r2SCAN gives tetragonal Sn$_{4}$CuPd$_{3}$La$_{2}$ [#115] a real part of the relative permittivity at 633 nm of -4.1 and an imaginary part of the dielectric function at 633 nm of 15.

r2SCAN+rVV10 gives rhombohedral IrCs$_{4}$H$_{6}$ [#167] a real part of the relative permittivity at 633 nm of 1.7 and an imaginary part of the dielectric function at 633 nm of 0.38.